Computed values

Q: What does r²SCAN give for C on O's site next to C on O's site in monoclinic ZrO2 (P21/c) (remark: a level of C_O–C_O may be missing)?
A: The energy of the lowest-lying structure found with net charge -4 and pair distance 3.66 Å, referenced to the closest pair is -0.18 eV and the energy of the lowest-lying structure found with net charge -4 and pair distance 3.88 Å, referenced to the closest pair is -0.23 eV.

Task: estimate the HSE06 result for RhPdAs (P4/nmm, no. 129).
Answer: volume per atom 15.3 Å3/atom

Q: What does r2SCAN+rVV10 give for K5NaCl6 (C2/m)?
A: The Na–Cl nearest-neighbor distance is 2.92 Å and the K–Cl nearest-neighbor distance is 3.06 Å.

Q: What does r²SCAN give for InScAl3N5 (R3m) (-2.4% uniaxial strain along [0001])?
A: The lowest optical-branch frequency at the BZ center (negative for an imaginary mode) is 69.84 cm^-1, the mean high-frequency relative permittivity is 5.211, the zero-frequency electronic refractive index (directional average) is 2.283 and the ne − no is -0.051.

Task: estimate the r2SCAN+rVV10 result for C6H4Cl2N2Ni (Pnma, no. 62).
Answer: convex hull distance ΔE_hull 256 meV atom⁻¹, atomization energy per atom 5.00 eV/atom and mass density 2.03 g/cm^3

Q: What does PET-OMat-S (machine-learned potential) give for La2PtSi3 (Pmm2, no. 25)?
A: The highest zone-center phonon frequency of the computed cell is 398.4 cm^-1.

Q: What does r2SCAN+U, with HSE06's ε∞ give for double perovskite Ba2MnMoO6?
A: The ω_max(Γ) with LO–TO splitting is 775 cm^-1 and the greatest of the three principal refractive indices is 2.17.

Task: estimate the r2SCAN+rVV10 result for amorphous aluminum phosphorus boron oxide (P/(Al+P+B) = 0.24, B/(Al+P+B) = 0.11) (remark: a learned potential made the glass).
Answer: mean Z*_Al 2.78 e, mean Z*_B 2.20 e, mean Z*_O -1.67 e and mean Z*_P 3.53 e

Task: estimate the vdW-DF-C09 result for LiZn2GaAl (I-4m2, no. 119).
Answer: volume per atom 17.4 Å3/atom

Q: What does r2SCAN+rVV10 give for Cr2TiTe4 (C2/m, no. 12)?
A: The rigidity modulus is 36.1 GPa, the Young's modulus is 89.8 GPa, the Poisson's coefficient ν is 0.24, the mass density is 6.30 g/cm^3, the bulk modulus under hydrostatic loading is 57.9 GPa and the Ranganathan–Ostoja-Starzewski anisotropy index is 0.25.

Q: What does HSE06 give for Rb2Ir3NbO12 (C2, no. 5)?
A: The largest absolute integrated magnetization in any Ir atomic sphere is 1.01 μ_B and the largest absolute integrated magnetization in any O atomic sphere is 0.32 μ_B.

Q: What does r2SCAN+U give for ErFeO3 (Pnma)?
A: The maximum phonon wavenumber is 656 cm^-1, the mean vibrational frequency is 333 cm^-1, the Debye temperature from the mean phonon frequency is 639 K, the maximum phonon gap is 22 cm^-1, the zero-point vibrational energy is 61.9 meV atom⁻¹ and the specific heat cv at 298 K is 0.363 J/g·K.

Task: estimate the r2SCAN+rVV10 result for K2AuAs (Cmcm).
Answer: formation energy -0.60 eV/atom

Task: estimate the OFR2 result for C10H2F4O2S (P-1).
Answer: calculated electronic band gap 2.89 eV

Task: estimate the r²SCAN result for Hf3SiC (Cmcm, no. 63).
Answer: per-atom electron population of the occupied Hf(5d) states 3.0, occupied Hf 5d band centre relative to EF -2.43 eV, per-atom electron population of the occupied Si(3p) states 3.0, occupied Si 3p band centre relative to EF -2.93 eV, per-atom electron population of the occupied C(2p) states 3.3 and occupied C 2p band centre relative to EF -3.38 eV

Q: What does r²SCAN give for Sr3Mg2Cu2P4 (P-3m1, no. 164) (absolute temperature 300 K)?
A: The third- to second-order force ratio F3/F2 in percent at classical thermal displacements is 19, the percentage contribution of four-phonon processes to the scattering of heat-carrying phonons is 6 and the tunnelling contribution as a percentage of thermal conductivity is 4.

Q: What does r2SCAN+SOC give for mobile holes (h⁺) in glauberite (Na2Ca(SO4)2) (remark: The holes are so heavy that they may hop rather than move in bands, which the calculation assumes)?
A: The S at carrier concentration 1e+18 cm⁻³ and T = 900 K is 851 μV/K, the S at carrier concentration 1e+19 cm⁻³ and T = 900 K is 652 μV/K, the S at carrier concentration 1e+20 cm⁻³ and T = 900 K is 454 μV/K and the S at carrier concentration 1e+21 cm⁻³ and T = 900 K is 255 μV/K.

Task: estimate the r²SCAN result for RbKBi2O6 (P4/mmm, no. 123).
Answer: root-mean-square band velocity at EF 2.68 10⁵ m/s, plasma frequency along the a axis 2.50 eV, b-axis plasma frequency 2.50 eV and plasma frequency ωp along c 2.49 eV

Task: estimate the r2SCAN+rVV10 result for a Cd-on-Sn substitution (site 1 of 3) in Fe5Sn7 (I4mm, no. 107) (1 of 21 replaced).
Answer: mean density of states in a window of roughly ±0.4 eV centred on EF 0.505 states/eV per atom, spin polarization around the Fermi energy -17.40 %, net spin magnetization integrated over the cell 35.94 μ_B and largest local spin magnetic moment μ_spin 2.705 μ_B

Task: estimate the r²SCAN result for Ag3(AsO4)2 (P21/c).
Answer: linear pressure coefficient of Eg 25.1 meV/GPa, calculated bandgap volume deformation potential αV -1.85 eV, calculated dE_g^dir/d ln V -1.62 eV, volume dependence of the magnetic moment, ∂ln m/∂ln V 0.13 and bulk modulus under hydrostatic loading 73.6 GPa

Task: estimate the HSE06 result for Fe6BSi2 (P-62m, no. 189).
Answer: calculated electronic band gap 0.00 eV

Q: What does r²SCAN give for a neutral N vacancy in Sr(NO3)2 (Pa-3, no. 205) (N-rich)?
A: The formation enthalpy is 2.77 eV.

In the lab, Li2B2O4(OH)4 (P21/c) shows a density of 1.97 g/cm³ (measured density).
Q: What does r2SCAN+rVV10 give for Li2B2O4(OH)4 (P21/c, no. 14)?
A: The convex hull distance ΔE_hull is 97 meV atom⁻¹, the atomization energy per atom is 4.62 eV/atom and the mass density is 2.09 g/cm^3.

Task: estimate the r2SCAN with HSE06 band edges result for an O self-interstitial in Sr4RhTaO8 (Cmmm, no. 65) (in the growth regime where the defect forms most readily) (remark: further charges may be stable).
Answer: defect formation energy with EF halfway between the VBM and CBM 1.23 eV